{"compound": "chromous oxide", "space_group": "P42/mmc, #131", "method": "CHGNet 0.3.0 (machine-learned potential)", "remark": "not the ground state", "lowest optical phonon frequency at Γ (imaginary shown as negative) [cm^-1]": 147.3}
{"compound": "BeZn2STe2", "space_group": "P63mc", "system": "+1.5% biaxial strain in the (11-20) plane", "method": "r²SCAN", "lowest optical phonon frequency at Γ (imaginary shown as negative) [cm^-1]": 30.80}
{"compound": "SrN6", "space_group": "Fddd", "method": "r²SCAN", "lowest optical phonon frequency at Γ (imaginary shown as negative) [cm^-1]": 56.89}
{"compound": "HgP2", "space_group": "P63/mmc", "system": "at 4 GPa", "method": "r2SCAN+D3(BJ)", "lowest optical phonon frequency at Γ (imaginary shown as negative) [cm^-1]": 21.29}